- NiPdSn in I4/mmm: vdW-DF3-opt1 cell volume (12 atoms) 191.3 Å³